Computed values

Q: What does SCAN give for TmPO4 [I4_1/amd]?
A: The unit-cell volume (Z = 4) is 272.2 Å³.